## KPbLaBr6 (space group P-31c, no. 163)
r²SCAN shifted to the HSE06 gap + SOC results
ordinary refractive index at 589 nm: 1.91
nc(589 nm): 1.86

## C12H8Cl5NO (space group P-1, no. 2)
r²SCAN+rVV10 results
n-type DOS effective mass: 7.7 m0
effective density of states in the conduction band at 300 K: 5.4e+20 cm^-3
energy separation between the two lowest conduction bands: 0.01 eV
hole effective mass mp*: 6.4 m0
mh* (DOS): 5.7 m0
effective density of states for holes at T = 300 K: 3.4e+20 cm^-3